* LiFeS2 in Pna21: r2SCAN+rVV10 unit cell volume (Z = 4) 313.1 Å³, volume per atom 19.57 Å³
* ordered Ca<sub>0.5</sub>Sr<sub>2.5</sub>As<sub>2</sub> in P-3m1, #164: r2SCAN meta-GGA unit cell volume (10 atoms) 322.0 Å³
* lanthanum hexaboride (LaB<sub>6</sub>) in Pm-3m, #221: DFT (PBE) cell volume V 72.03 Å³, number of atoms in the cell 7
* SbSe2 in P-3m1: rev-vdW-DF2 cell volume (Z = 1) 77.33 Å³
* AlAg in P-6m2, #187: DFT (PBE) unit cell volume (Z = 1) 33.90 Å³
* Ti<sub>2</sub>ScC<sub>2</sub>N in P3m1, #156: r2SCAN meta-GGA unit cell volume 63.48 Å³, number of atoms in the cell 6, volume per atom 10.58 Å³
* GaIrO4 in Cmmm: r2SCAN meta-GGA unit cell volume 124.6 Å³, number of formula units Z 2
* rosiaite-type lead metaantimonate: PET-OMAD-S (machine-learned potential) conventional cell volume 132.7 Å³, number of atoms in the cell 9
* Ge<sub>3</sub>Hf<sub>3</sub>N<sub>8</sub> in R-3m, #166: PET-OMAD-S+D3(BJ) (machine-learned potential) cell volume (hexagonal axes) 479.0 Å³, number of formula units Z 3
* RhNiAl<sub>3</sub> in P3m1, #156: PET-OMat-S (machine-learned potential) volume of the conventional unit cell (5 atoms) 73.80 Å³
* Co<sub>6</sub>Ti<sub>4</sub>MgLu in I4/mmm, #139: r2SCAN meta-GGA (remark: doubtful) volume of the unit cell 337.2 Å³, number of atoms in the cell 24
* RbICl in Cm, #8: DFT (PBEsol) volume of the unit cell (12 atoms) 517.6 Å³